Simulation summary

RhMn4Ta5 (space group P4/mmm) / r2SCAN meta-GGA / incompressibility 252 GPa